Calculated properties

[r2SCAN+rVV10 and PBEsol+U] MnAg₂GeSe₄ (Pmn2₁, No. 31): largest squared electromechanical coupling factor for thickness-shear vibration = 2.0 %, maximum e31,f of a clamped film = 0.28 C m⁻², maximum thin-film energy harvesting figure of merit = 0.79 GPa